Calculated properties

Calculations on orthorhombic VTa₂Si₆ (C222) with r2SCAN meta-GGA yield a ħω_p of 3.25 eV, an rms electron group velocity at EF of 3.83 ×10⁵ m/s, a ρλ of 19.8 ×10⁻¹⁶ Ω m², an ωp,min of 2.91 eV, a maximum Drude plasma frequency of 3.83 eV and a ρλ product along the best axis of 19.4 ×10⁻¹⁶ Ω m².
With PET-MAD-S 1.6 (machine-learned potential), we obtain for Hf3TaC4 (Pm-3m) a formation enthalpy of -1.04 eV atom⁻¹.